Simulation summary

MgCd2Te3 in Cc by r2SCAN+rVV10 (remark: without LO-TO splitting) -> highest zone-center phonon 259 cm⁻¹
tetragonal GaSnMoO6 in P42nm, #102 by r2SCAN+U -> rms displacement at 298 K (Ga, c) 0.056 Å, rms displacement at 298 K (Ga, perpendicular to c) 0.065 Å, rms displacement at 298 K (Sn, c) 0.051 Å, rms displacement at 298 K (Sn, perpendicular to c) 0.057 Å, rms displacement at 298 K (Mo, c) 0.049 Å, rms displacement at 298 K (Mo, perpendicular to c) 0.054 Å
orthorhombic ZrRh8Sb2 in Immm, #71, neutral vacant antimony site (VSb), 33-atom cell by DFT-r2SCAN -> density of states within about 0.4 eV of the Fermi level 0.872 states/eV per atom
orthorhombic Ca2Ag2Al in Immm, #71 by HSE12s -> computed band gap 0.00 eV
4H-SiC in P63mc, N on C's site next to Ti on Si's site by DFT-r2SCAN -> transition level above valence band (+1/0) 1.98 eV
Rh2Ta9S6 in P-62m by DFT-r2SCAN -> colour CIELAB (L*) 75, colour CIELAB (a*) 3, colour CIELAB (b*) 1, colour CIELAB (C*) 4
rhombohedral Ba8Pd3P in R-3m, #166 by r2SCAN+rVV10 -> shear modulus 5.7 GPa, Young's modulus 15.1 GPa, Poisson ratio 0.32, density 4.32 g/cm³, hydrostatic bulk modulus 13.6 GPa, universal anisotropy index 1.3
Ru4Ni3, (100)-cut slab, about 8 Å thick ({221} on the underlying cubic axes), with Fe for the outermost Ru by DFT-HSE06 -> computed band gap 0.00 eV
orthorhombic niobium monoboride in Pnma, #62 by DFT-r2SCAN -> absorption of a small sphere in water (400 to 700 nm) 12 μm²/μm³, absorption of a small sphere in water (700 to 1350 nm) 4.7 μm²/μm³
P63mc InN(11-20) on F-43m GaAs(110) by r2SCAN+rVV10 with HSE06 band edges -> valence offset (film less substrate) -0.898 eV, conduction offset (film less substrate) -1.52 eV; vs expt.: the interface of InN with GaAs: valence band offset 0.94 eV (in size, (111) face, InN on GaAs(111), type II, photoemission), conduction band offset 1.66 eV (in size, (111) face, InN on GaAs(111), type II, photoemission)
baddeleyite (zirconium(IV) oxide), strontium-titanium pair (SrZr–TiZr) by DFT-HSE06 (remark: the host may rearrange around Sr_Zr–Ti_Zr(0)) -> metastable transition level above valence band (0/-1) 1.69 eV, metastable transition level below conduction band (0/-1) 3.52 eV
orthorhombic Ti6MoRh5 in Cmmm, #65 by DFT-r2SCAN -> formation energy -0.75 eV per atom
AgInSnS4 in Imma by r2SCAN shifted to the HSE06 gap -> refractive index at 589 nm (along a) 2.91, refractive index at 589 nm (along b) 2.93, refractive index at 589 nm (along c) 2.91
monoclinic NpGe2F8 in C2/m, #12 by r2SCAN+rVV10 -> other spins edge below the valence band top 0.18 eV, other spins edge above the conduction band bottom 0.71 eV
GaN in R3m, at 5 GPa by DFT-PBEsol -> lowest optical phonon at the zone centre (negative if imaginary) 86.48 cm⁻¹, mean electronic relative permittivity 5.837, long-wavelength refractive index (mean over directions) 2.416, birefringence (extraordinary less ordinary index) 0.017; vs expt.: GaN (wurtzite, P63mc) at ambient pressure: electronic permittivity 5.35 (high-frequency), refractive index 2.33 (visible range)
Sr3SnTe4 in R-3m, Na on Sr's site by a hydrogen-like model (on r2SCAN's band mass) (remark: a hydrogen-like estimate) -> defect's acceptor level, above the valence-band top 0.02 eV, defect's deepest level, from the nearer band edge 0.02 eV